HSE06 hybrid DFT gives double perovskite Ba2YBiO6 in Fm-3m a unit cell volume (40 atoms) of 630.4 Å³.
DFT (PBE) gives tin dioxide in P3_221 a volume of the unit cell (Z = 3) of 161.7 Å³ and a volume per atom of 17.97 Å³.
DFT (PBEsol) predicts that LaAlSc2O6 in P-3m1 has a unit cell volume of 129.6 Å³, a number of formula units Z of 1 and a volume per atom of 12.96 Å³.
r2SCAN meta-GGA predicts that CsCl-type MgAg has a unit-cell volume of 36.09 Å³, a number of formula units Z of 1 and a volume per atom of 18.04 Å³.
DFT (PBEsol) gives CaMgAg2Al2 in P-3m1 a volume of the unit cell (6 atoms) of 121.9 Å³.
PET-MAD-S 1.6 (machine-learned potential) predicts that Pb2CdSn3S6 in C2/m has a unit cell volume (Z = 2) of 602.1 Å³.
r2SCAN-L predicts that Ti3Pt3Ge2Si in P-62m has a cell volume (Z = 1) of 139.6 Å³.
r2SCAN meta-GGA gives HfRuFeSi in Imm2 a cell volume (8 atoms) of 109.1 Å³ and a volume per atom of 13.63 Å³.
DFT (PBEsol) gives VIr in C2/m a unit cell volume of 53.86 Å³ and a number of atoms in the cell of 4.
HSE06 hybrid DFT gives Pt3Cu2 in R-3m a volume of the unit cell (hexagonal axes) of 210.8 Å³ and a number of atoms in the cell of 15.
r2SCAN+U gives Ba2Ni3O8 in R-3m a unit cell volume (hexagonal axes) of 517.5 Å³, a number of atoms in the cell of 39 and a volume per atom of 13.27 Å³.
r2SCAN meta-GGA gives Sn2Pb3HgSe6 in C2/m a unit cell volume (Z = 2) of 669.8 Å³.
r2SCAN meta-GGA predicts that IrPdSi2 in Pmc2_1 has a volume of the conventional unit cell (Z = 2) of 116.1 Å³.
DFT-LDA gives Pb2Nb2O3(SeO3)4 in C2/c a unit-cell volume (92 atoms) of 1359 Å³ and a volume per atom of 14.77 Å³.
r2SCAN+rVV10 gives Nb2BC in Cmcm a volume of the conventional unit cell (16 atoms) of 183.4 Å³.
r2SCAN+rVV10 predicts that Ag5AuTe6 in C2/m has a unit-cell volume (Z = 2) of 583.2 Å³.
r2SCAN meta-GGA predicts that PtSeO4 in C2/c has a conventional cell volume of 388.1 Å³, a number of formula units Z of 4 and a volume per atom of 16.17 Å³.
r2SCAN meta-GGA predicts that CsRbV2F6 in P-6m2 has a unit cell volume of 172.6 Å³ and a number of formula units Z of 1.
GFN1-xTB (tight binding) gives Si2GeSn in P3m1 a cell volume of 198.1 Å³, a number of formula units Z of 2 and a volume per atom of 24.76 Å³.
HSE06 hybrid DFT gives SiS2 in Pna21 a conventional cell volume of 269.3 Å³ and a number of atoms in the cell of 12.
SevenNet-l3i5 (machine-learned potential) predicts that Si5C7 in Cm has a cell volume V of 261.3 Å³ and a number of formula units Z of 2.
optB86b-vdW predicts that GeSb2Se4 in R3m has a unit cell volume (hexagonal axes, 21 atoms) of 544.6 Å³.
DFT (PBEsol) predicts that MgZrN2 in I41/amd has a cell volume (16 atoms) of 180.5 Å³.
r2SCAN meta-GGA predicts that Sr3RhO5 in Pcca has a unit cell volume of 1050 Å³ and a number of formula units Z of 8.
DFT (PBE) predicts that Hf3GeO8 in R-3 has a cell volume V (hexagonal axes, Z = 3) of 398.5 Å³ and a volume per atom of 11.07 Å³.
DFT (PBEsol) gives Cr3B4 in Immm a conventional cell volume of 108.9 Å³ and a number of formula units Z of 2.
r2SCAN meta-GGA predicts that layered hexagonal MgMoN2 has a unit-cell volume (8 atoms) of 78.64 Å³.
PET-MAD-S 1.6 (machine-learned potential) predicts that NaSnGaF6 in P312 has a unit cell volume (9 atoms) of 129.4 Å³ and a volume per atom of 14.38 Å³.
r2SCAN meta-GGA predicts that ScNb3 in P6_3/mmc has a volume of the unit cell (8 atoms) of 158.2 Å³.
DFT-LDA predicts that Ge2Ga2Te5 in P-3m1 has a conventional cell volume (9 atoms) of 227.6 Å³.
rVV10 predicts that AuAs in P4/nmm has a unit cell volume of 81.95 Å³ and a number of atoms in the cell of 4.
PBE+D3(BJ) predicts that LiTi3O6 in P-3m1 has a unit cell volume of 106.8 Å³ and a number of formula units Z of 1.